DFT results

In2PCl [R-3m] / PET-OMat-S (machine-learned potential) / volume of the conventional unit cell (hexagonal axes, 12 atoms) 309.0 Å³